DFT results

According to r²SCAN+rVV10 with HSE06 band edges, Mg on Li's site in Li2In2SiSe6 [Cc] (site 4a at 0.21 0.3 0.67, in the growth that favours it most) (remark: further charges may be stable) has a defect formation enthalpy with the Fermi energy at midgap of 0.12 eV.
According to DFT-r2SCAN, NbV$_{2}$WMo$_{5}$ [Cmc2$_{1}$] has a theoretical band gap E$_{g}$ of 0.00 eV.
According to r²SCAN+rVV10, HgAu3I3 [C2/m] has a V/N of 31.5 A^3/atom.
According to DFT-r2SCAN, Pt$_{7}$SnSi$_{2}$ [I4/mmm] has an electric field gradient V$_{zz}$ at Sn of 2.90 ×10²¹ V/m², an asymmetry parameter of the electric field gradient at Sn of 0.00 and an asymmetry parameter of the electric field gradient at Si of 0.00.